DFT results

crystal & symmetry & case & method & surface energy per unit area [J/m²] \\
\hline
Sc3PdGa3 & C2/m & (113) surface & r²SCAN & 1.38 \\